Within derived from AMSET without the carriers' screening of phonons (r2SCAN's bands fitted to HSE06's, with spin-orbit coupling), and from the phonons' Boltzmann equation (r2SCAN+rVV10), FeSbTe (P21/c) is found to have a peak n-type ZT at 600 K with the lattice thermal conductivity scaled from 300 K of 0.371.